First-principles data

FeO9Sr3Ta2 (C2/m, monoclinic)
functional: r²SCAN+U
CBM effective mass: 0.84 m_0

Ag4O19Ru6 (I23, cubic)
functional: r2SCAN
density of states at the Fermi level: 0.44 per eV per atom

GaPtSb (F-43m, cubic), antimony-121 Mössbauer spectra
functional: r2SCAN
Sb Mössbauer isomer shift with respect to InSb: -0.59 mm/s
antimony nuclear quadrupole coupling e²Qq: 0.00 mm/s

FeGaInO4 (Imma, orthorhombic)
functional: r²SCAN+U
principal component of the electric field gradient at the gallium site: -1.53 ×10²¹ V/m²
Ga quadrupolar asymmetry parameter ηQ: 0.88
Ga quadrupolar coupling magnitude: 6.35 MHz
maximum gallium nuclear quadrupole resonance (NQR) frequency: 3.56 MHz

CuSn6Sr2 (Amm2, orthorhombic)
functional: r2SCAN
ρλ along the worst axis: 133 ×10⁻¹⁶ Ω m²

zircon-type HfO4Si, P substitutional on Si neighboring a Ti substitutional on Hf
functional: PBE0
(1+/0) CTL above the VBM: 3.74 eV
(0/1-) CTL above the VBM: 6.30 eV
(1-/2-) CTL above the VBM: 6.36 eV
(2-/3-) CTL above the VBM: 6.81 eV

Ni2P2Sr (I4/mmm, tetragonal), neutral vacant P site, phosphorus chemical potential at its upper limit
functional: r2SCAN
formation enthalpy: 2.13 eV

O5Sr2Y2 (C2/m, monoclinic), keeping the Sr2Sc2O5 lattice
functional: PBEsol
lowest zone-center optical phonon frequency (negative if imaginary): -124.3 cm⁻¹

AlSiY (Cmcm, orthorhombic)
functional: r2SCAN
a-axis resistivity at room temperature: 11 uOhm cm
resistivity ρb at room temperature: 30 uOhm cm
electrical resistivity along the c axis at room temperature: 14 uOhm cm

P2SbSr4 (I-42d, tetragonal)
functional: r²SCAN+rVV10
density of states at the Fermi level with spin-orbit coupling: 0.79 per eV per atom

Mg8NiIr2 (C2/m)
functional: r2SCAN
N_3d(EF) of Ni in states/(eV·Ni atom): 0.46
N_5d(EF) of Ir in states/(eV·Ir atom): 0.53

In2O5Ti (Pnma, orthorhombic), H interstitial, at the defect's most favorable μ limit
functional: r²SCAN with HSE06 band edges
formation energy at the VBM for charge state +1: -1.85 eV
formation energy at the VBM for charge state 0: 1.84 eV
formation energy at the VBM for charge state -1: 5.83 eV